Calculated properties

[PET-MAD, quasi-harmonic to first order, at constant pressure (on a structure that the potential relaxed and DFT didn't)] α-ThSi2-type LaSi2: Cp at room temperature (MLIP) = 71.1 J/(mol K)
[a learned potential, quasi-harmonic to first order, at constant pressure, on a structure that the potential relaxed and DFT didn't] orthorhombic CoZrC2 (Amm2): Cp at room temperature (MLIP) = 73.6 J/(mol K)
[a learned potential, quasi-harmonic to first order, at constant pressure, on a structure that the potential relaxed and DFT didn't] monoclinic LuBa2NaSi2O8 (C2/c): Cp at room temperature (MLIP) = 265 J/(mol K)
[a learned potential, quasi-harmonic to first order, at constant pressure, on a structure that the potential relaxed and DFT didn't] trigonal Zr2MnLi4Br12 (P-31m): Cp at room temperature (MLIP) = 484 J/(mol K)
[PET-OMAD, quasi-harmonic to first order, at constant pressure (on a structure that the potential relaxed and DFT didn't)] tetragonal TaZr (P4/nmm): Cp at room temperature (MLIP) = 49.0 J/(mol K)
[a learned potential, quasi-harmonic to first order, at constant pressure, on a structure that the potential relaxed and DFT didn't] tetragonal InCd4Cu3Pd2 (P4/mmm): Cp at room temperature (MLIP) = 251 J/(mol K)
[a learned potential, quasi-harmonic to first order, at constant pressure, on a structure that the potential relaxed and DFT didn't] Zr5Ir3H (P63/mcm): Cp at room temperature (MLIP) = 207.0 J/(mol K)
[PET-OMAD, quasi-harmonic to first order, at constant pressure (on a structure that the potential relaxed and DFT didn't)] Rb4BeP2 (R-3m): Cp at room temperature (MLIP) = 166.6 J/(mol K)
[a learned potential, quasi-harmonic to first order, at constant pressure, on a structure that the potential relaxed and DFT didn't] tetragonal Cs2AsF5 (I4mm): Cp at room temperature (MLIP) = 192.8 J/(mol K)
[PET-OMAD, quasi-harmonic to first order, at constant pressure (on a structure that the potential relaxed and DFT didn't)] hexagonal Os9Ta3Si3B2 (P-62m): Cp at room temperature (MLIP) = 377 J/(mol K)
[a learned potential, quasi-harmonic to first order, at constant pressure, on a structure that the potential relaxed and DFT didn't] Ho2GaGe2 (P4/mbm): Cp at room temperature (MLIP) = 123.5 J/(mol K)
[PET-OMAD, quasi-harmonic to first order, at constant pressure (on a structure that the potential relaxed and DFT didn't)] MgAl3 (Pm-3m): Cp at room temperature (MLIP) = 99.2 J/(mol K)